First-principles data

Within r²SCAN, Ba6RhPdIn in P312 is found to have a CIE 1976 lightness of 72, an a* value of 2, a CIE b* of 7 and a C*$_{ab}$ of 7.

Cu1 H4 N1 S4 W1 in I$\bar{4}$ was studied in r2SCAN+D3(BJ), where its min. optical phonon freq. at Γ (imag. as negative) equals -187.2 cm-1.

Within r²SCAN, the (02-21) surface of Cu14Zn9Si3 in R3m is found to have a surface energy of 1.36 J/m^2.

Within r²SCAN, B2 C1 Ca1 Pt2 in I4/mmm is found to have a CIE 1976 lightness of 74, an a* value of 0.00, a CIE b* of 1 and a C*$_{ab}$ of 1.